Simulation summary

We ran PBEsol on Sc3Y2N5 (Immm, #71) and found that its unit-cell volume (20 atoms) is 248.5 Å³ and its volume per atom is 12.42 Å³.